First-principles data

Formula; Symmetry; Case; Method; Remark; Result
FeCuSb(100) slab; P4/nmm; FeCuSb termination above FeCuSb; r²SCAN; -; scalar surface stress ½ Tr f (positive if tensile) 1.0 N/m
MoAlGe; F222; (311) surface; r²SCAN; -; surface energy γ 1.87 J/m^2
NaMgTlF4; I4mm; -; mBEEF; -; harmonic average of the effective mass of holes over crystal directions 1.228 m_0
Zn3Ga2Se6; R3; at 300 K; r²SCAN; -; "lattice thermal conductivity 6.0 W/(m K); lattice thermal conductivity κl in the absence of isotopic disorder 6.1 W/(m K); phonon thermal conductivity κph in grains of size 100 nm 2.7 W/(m K); lattice contribution to the thermal diffusivity 3.7 mm²/s; volumetric specific heat at constant volume 1.64 MJ/(m³ K); anharmonic phonon linewidth as a percentage of phonon frequency (weighted by heat capacity) 1.3"
Mn3Fe2Sn(PO4)6; P1; -; r²SCAN+U; -; "separation of the two highest valence bands in the VBM spin channel 0.07 eV; depth of the opposite-spin valence-band top below the VBM 0.01 eV"
LiO(010) slab; Pnma; 9.8 Å film; PBEsol; -; surface IP 5.11 eV
SrPdCl6; R-3m; -; PBEsol; doubtful; "relative permittivity εr (electronic contribution, averaged over directions) 6.061; polarization-averaged long-wavelength refractive index 2.462"
AgGaTeS(010) slab; Cc; GaS termination above Te, from the bulk band edges; HSE06; -; surface IP 5.83 eV
La2Au5Si3; Ibam; -; r²SCAN; -; "zz component of the La electric-field-gradient tensor in its principal axis system -1.87 ×10²¹ V/m²; (Vxx − Vyy)/Vzz at the La site 0.86; La quadrupolar coupling magnitude 9.31 MHz; position of the highest-frequency peak in the lanthanum NQR spectrum 1.84 MHz"
C9H12O5; P-1; -; r²SCAN+rVV10; -; "effective hole mass parallel to a 7.0 m_0; mh* along b 11 m_0"
NpAm(PO4)2; P-1; -; r²SCAN; -; calculated band gap with SOC 0.00 eV
Ni4PtCu4; I4/mmm; -; r²SCAN; -; "density of states at the Fermi level with spin-orbit coupling 0.84 per eV per atom; cohesive energy including spin-orbit coupling 4.32 eV atom⁻¹"